At the hybrid DFT (HSE06) level, CaNiPdSi2 [I-4m2] shows a lowest optical phonon at the zone centre (negative if imaginary) of 132.5 cm⁻¹.
At the DFT (r2SCAN) level, Sr3CaZn8 [R3m] shows an electrons per atom (filled shells, Zn 3d) of 10 and a band centre from the Fermi level (filled shells, Zn 3d) of -7.22 eV.
At the DFT (r2SCAN) level, HfNb2Fe [Cmcm] shows an elastic constant (C44) of 81.8 GPa, an elastic constant (C55) of 57.4 GPa and an elastic constant (C66) of 17.0 GPa.
According to DFT (r2SCAN), LaMg2In2 [I4/mmm] has a states at the Fermi level per eV per atom of its element (La 5d) of 0.72, a states at the Fermi level per eV per atom of its element (La 4f) of 0.058, a states at the Fermi level per eV per atom of its element (In 5s) of 0.013 and a states at the Fermi level per eV per atom of its element (In 5p) of 0.29.
According to DFT (PBEsol), TiNi2Si2 [P4/mbm] has a lowest optical phonon at the zone centre (negative if imaginary) of 81.18 cm⁻¹.
At the MACE-MPA-0 (machine-learned potential) level, AgCdAsO4 [I-4] shows a shear modulus (Hill average) of 12.47 GPa, a Young's modulus (Hill average) of 33.28 GPa, an elastic constant C11 of 53.29 GPa, an elastic constant C12 of 37.67 GPa, an elastic constant C13 of 24.13 GPa and an elastic constant C33 of 36.79 GPa.
At the DFT (r2SCAN) level, Ti2Pd5Cu [I4/mmm] shows a quadrupole coupling size (Cu) of 19.1 MHz and a highest NQR line (Cu) of 9.55 MHz.
At the DFT (r2SCAN) level, Zr6CON2 [R3] shows a shear modulus of 113 GPa, a Young's modulus of 284 GPa, a Poisson ratio of 0.26, a density of 6.83 g/cm³, a hydrostatic bulk modulus of 194 GPa and a universal anisotropy index of 0.01.
According to DFT (r2SCAN), La2RuPt3Si4 [P-4m2] has a shear modulus of 81.7 GPa, a Young's modulus of 209 GPa, a Poisson ratio of 0.28, a density of 9.94 g/cm³, a hydrostatic bulk modulus of 157 GPa and a universal anisotropy index of 0.08.
According to DFT (r2SCAN), CdSiAsP [I212121] (in the ZnSiAsP lattice) has a theoretical band gap of 1.54 eV.
At the r2SCAN+rVV10 level, Tl2NbCl6 [I4/mmm] shows a distance to the next valence band of its spin of 2.39 eV.
At the r2SCAN+U level, Np2O2Cl4F [C2/m] shows a field gradient Vzz (F) of 7.65 ×10²¹ V/m² and a field gradient's asymmetry (F) of 0.03.
At the r2SCAN with spin–orbit coupling level, V12CrSi3 [Pmmm] shows a magnetic anisotropy constant of 0.011 MJ/m³, a magnetic anisotropy energy of 0.014 meV per magnetic atom and a spin magnetisation of 0.06 T.
According to r2SCAN with spin–orbit coupling, hole transport in Sr3Ti2O5F4 [I4/mmm] has a highest power factor over relaxation time (300 K) of 9.2 ×10¹⁰ W/(m K² s), a highest power factor over relaxation time (600 K) of 20 ×10¹⁰ W/(m K² s) and a highest power factor over relaxation time (900 K) of 30 ×10¹⁰ W/(m K² s).
According to DFT (r2SCAN), MoRu7 [P-6m2] has an electron phonon coupling lambda of 0.54, a three lowest branches share of lambda of 11 %, a superconducting temperature of 2.6 K, a superconducting temperature anisotropic of 2.7 K, a superconducting temperature by McMillan's formula of 2.8 K and a superconducting temperature by Allen and Dynes formula of 2.8 K.
According to DFT (r2SCAN), YZn2Ga [Amm2] has a plasma frequency of 3.79 eV, a rms Fermi velocity of 5.76 ×10⁵ m/s, a resistivity times mean free path of 20.9 ×10⁻¹⁶ Ω m², a lowest plasma frequency of 3.26 eV, a highest plasma frequency of 4.21 eV and a resistivity times mean free path along best axis of 16.6 ×10⁻¹⁶ Ω m².
According to DFT (r2SCAN), Y2Rh2Sn3 [C2/m] has a bulk modulus of 108 GPa.
At the r2SCAN+U level, MgCo2SbO6 [R3] shows a highest phonon frequency of 694 cm-1, a highest longitudinal phonon frequency at gamma of 691 cm-1, a mean phonon frequency of 399 cm-1, a Debye temperature of the mean phonon frequency of 766 K, a widest phonon gap of 48 cm-1 and a zero point energy of 74.3 meV/atom.
At the DFT (r2SCAN) level, Sc2Mg3Zr3 [Amm2] shows a largest spin moment within a sphere of 0.25 μB.
According to DFT (r2SCAN), Fe2CoAl [P4mm] has a nearest neighbours (Fe–Co) of 2.45 Å, a nearest neighbours (Fe–Fe) of 2.47 Å and a nearest neighbours (Co–Al) of 2.50 Å.
According to DFT (r2SCAN), the (11-21) surface of Ni3N [P6322] (ending in 3 Ni over N) has a work function of 5.00 eV.
According to DFT (r2SCAN), Rb2PdRh2S4 [Fmmm] has a volume of 24.3 Å³/atom.
At the DFT (r2SCAN) level, In4N3Sb [Pm] shows a lowest optical phonon at the zone centre (negative if imaginary) of 41.28 cm⁻¹.
According to r2SCAN+rVV10, ZnAl2Te2Se2 [P1] has a bulk modulus of 42 GPa.